Simulation summary

Task: estimate the r²SCAN result for Ca₃Cu₃Si (#12).
Answer: closest Cu–Si contact distance 2.36 Å, distance between nearest copper atoms 2.44 Å and closest Ca–Cu contact distance 2.92 Å

Q: What does r2SCAN with HSE06 band edges give for In on Ge's site in Ca3Ge4 (P63/m) (site 6h at 0.37 0.06 0.25)?
A: The zero-phonon energy for hole capture at a centre of charge -1 is 0.38 eV, the reorganization energy for hole capture by the q = -1 defect is 0.09 eV, the luminescence peak if a centre of charge -1 captures a hole radiatively is 0.30 eV and the PL band width W(300 K) for hole capture by the -1 state is 0.16 eV.